First-principles data

At the r2SCAN+rVV10 level, Sr2CeS4 in No. 55 shows a distance to the convex hull of 22 meV/atom, a cohesion energy of 5.22 eV per atom and a volumetric mass density of 3.95 g/cm3.
According to r2SCAN+rVV10 with HSE06 band edges, PbSe(110) on top of ZrSe3(001) has a VBM of the film relative to the substrate of 1.01 eV and a CBM of the film relative to the substrate of 0.370 eV.
At the r²SCAN level, Li4P2O7 in No. 2 shows a formation energy of -2.5 eV per atom.
At the HSE06 level, RbPbInCl4 in No. 107 shows a theoretical minimum direct band gap of 3.38 eV, a theoretical E_g (with SOC) of 2.45 eV and a theoretical SOC-corrected minimum direct gap of 2.45 eV.
According to r2SCAN+rVV10, C15 ZrNi2 has a near-Fermi-level density of states (DOS, window half-width ≈ 0.4 eV) of 0.964 states/eV per atom.
At the r²SCAN level, Sr2LaTaO6 in No. 12 shows an electron mass parallel to the b-axis of 0.58 m₀, an electron mass 3° off the c-axis of 0.70 m₀ and an effective electron mass at 3° to the a* axis of 3.7 m₀.
At the r²SCAN level, Sr2Pt3Cu in No. 166 (remark: metallic, and in good metals electrons carry most of the heat) shows a K/G of 2.37, a longitudinal sound velocity of 3.88 km/s, a shear wave velocity of 2.01 km/s, a v_m of 2.25 km/s, a Debye temperature T_D of 249 K and a κ_L,min of 0.61 W m⁻¹ K⁻¹.
At the r²SCAN level, Zr3RhCu2 in No. 65 shows a bulk modulus B of 139 GPa.
According to r²SCAN, L12 TiPt3 in No. 221 has an average linear thermal expansion coefficient at 1000 K of 9.7 ppm/°C and an average linear thermal expansion coefficient at 1300 K of 9.8 ppm/°C.
At the r2SCAN+rVV10 level, 1T-ZrS2 in P-3m1 shows an average linear thermal expansion coefficient at 100 K of 9.2 ppm/°C, an average linear thermal expansion coefficient at 200 K of 12.3 ppm/°C, an average linear thermal expansion coefficient at 300 K of 13.3 ppm/°C, an average linear thermal expansion coefficient at 400 K of 13.7 ppm/°C, an average linear thermal expansion coefficient at 500 K of 13.9 ppm/°C and an average linear thermal expansion coefficient at 700 K of 14.0 ppm/°C. Experiment gives it a linear thermal expansion coefficient of 11.7 10⁻⁶/K (300 to 1273 K).
According to PET-OMAD-S (machine-learned potential), Sc2In3 in P4/m has a formation energy of -0.4 eV per atom.
At the HSE06+SOC level, Si0.96875Sn0.03125/Si0.6875Ge0.3125 on Si(001) shows a CBM of the second layer relative to the first layer of 0.112 eV, a VBM of the first layer relative to the second layer of -0.187 eV, a theoretical band gap of the first layer of 0.971 eV and a theoretical band gap of the second layer of 0.896 eV.
According to r2SCAN+rVV10, Ba2La2Sb2O in I4/mmm has a L* of 65, a redness (a*) of -9, a b* value of -1 and a chroma C* of 9.
At the r²SCAN level, a (13-1)-oriented surface of TiTaGeSi3 in No. 5 shows a r2SCAN molecular adsorption energy of N2 of -1.00 eV.
At the r2SCAN+rVV10 level, amorphous Hf89La11 oxynitride with 5% N (remark: a learned potential made the glass) shows a harmonic lattice specific heat C_V at 100 K of 0.118 J/(g K), a harmonic lattice specific heat C_V at 150 K of 0.173 J/(g K), a harmonic lattice specific heat C_V at 200 K of 0.216 J/(g K), a harmonic lattice specific heat C_V at 250 K of 0.248 J/(g K), a harmonic lattice specific heat C_V at 300 K of 0.271 J/(g K) and a harmonic lattice specific heat C_V at 400 K of 0.301 J/(g K).
According to r²SCAN, the (101) surface of Ti2MoC2 in C2/m (ending in Ti2MoC2 over Ti2MoC2) has a direction-averaged surface stress (tensile positive) of 5.2 N/m.
At the GW (G₀W₀@r2SCAN) level, Pb4ZrTi3O12 in No. 107 (start: r²SCAN) shows a theoretical band-gap energy of 3.8 eV.
According to r2SCAN+rVV10 shifted to the HSE06 gap, TbPaSe4 in C2/m (remark: 4f levels left out) has a theoretical absorption onset relative to the band gap of 0.35 eV, a direct absorption onset at α = 10 μm⁻¹ of 2.74 eV, a direct absorption coefficient at 589 nm of 0.061 per μm and a maximum theoretical PV efficiency for a 0.5-micrometer-thick absorber (direct absorption only) of 15.2 %.
According to r²SCAN, Ba3EuNb2O9 in No. 164 has an electron occupation of the 5p subshell per barium atom of 5.9, a normalized first moment of the occupied Ba 5p projected density of states about E_F of -14.16 eV, an electron occupation of the 5d subshell per europium atom of 1.1, a normalized first moment of the occupied Eu 5d projected density of states about E_F of -5.49 eV, an electron occupation of the 4f subshell per europium atom of 6.7 and a normalized first moment of the occupied Eu 4f projected density of states about E_F of -0.34 eV.
According to r²SCAN, NiTi on amorphous ZrO2 (remark: a learned potential made the glass; this method failed a lab check: effective work function on HfO₂) has an EWF of 3.860 eV.
According to r²SCAN, BaAu2SnS2Se2 in No. 5 (in the BaAg2SnS2Se2 lattice) has a lowest zone-center optical phonon frequency (negative if imaginary) of 37.46 cm-1.
According to PBEsol+DMFT, W2MoB2 in No. 127 has a theoretical band-gap energy of 0.0 eV.
At the HSE06 level, K on Ba's site in BaLaAuTeSe2 in Cmcm shows an acceptor level (-/0) above E_v of 0.03 eV and an acceptor level (-/0) below E_c of 1.74 eV.
At the r2SCAN+D3(BJ) level, fcc Ar in No. 225 shows a volumetric mass density of 1.786 g/cm3. In the lab, it shows a density of 1.623 g/cm³ (fcc, low temperature).
According to PET-OMat-S (machine-learned potential), NiWB2 in No. 6 has a maximum phonon frequency at Γ (simulation cell) of 740.5 cm-1 and a mixing enthalpy with respect to Cmcm WB and Cmcm NiB of 60.54 meV/atom.
According to r²SCAN, rhombohedral NdAl3(BO3)4 has a dimensionless Fröhlich coupling strength for electrons of 6.71 and a mean longitudinal optical phonon energy of 61 meV.
At the r²SCAN level, Sr5La in Amm2 shows a logarithmic volume derivative of the magnetic moment of 0.27 and a bulk modulus −V(∂P/∂V) of 13.7 GPa.
According to r²SCAN, Sr3Mg7Sn4 in No. 12 has an average net Bader charge per Sr atom of 1.32 e, an average net Bader charge per Mg atom of 1.06 e and an average net Bader charge per Sn atom of -2.84 e.
At the r2SCAN+rVV10 level, AgIn3Sb2Te2 in No. 115 shows a minimum Grüneisen parameter of zone-center modes above 50 cm⁻¹ of 1.14, a Gruneisen parameter of the highest-frequency Gamma-point phonon of 1.14, a pressure coefficient of the highest-frequency Raman mode of 4.65 cm⁻¹ per GPa, a dω/dP of the highest-frequency Γ-point mode of 4.65 cm⁻¹ per GPa, a frequency of the highest optical mode at q = 0 neglecting LO–TO splitting of 184 cm-1 and a bulk modulus B under hydrostatic conditions of 45 GPa.
At the r2SCAN+rVV10 level, Ca2ScHfBi4 in No. 10 (remark: metallic, and in good metals electrons carry most of the heat) shows a K/G of 2.05, a longitudinal sound velocity of 3.28 km/s, a shear wave velocity of 1.78 km/s, a v_m of 1.99 km/s, a Debye temperature T_D of 191 K and a κ_L,min of 0.40 W m⁻¹ K⁻¹.
According to r²SCAN, Y4MgZn2Ga in No. 166 has a cell volume per atom of 24 Å³/atom.
At the r2SCAN+U level, Li2SrNpF8 in C2 shows a distance to the convex hull of 8 meV/atom and a volumetric mass density of 5.17 g/cm3.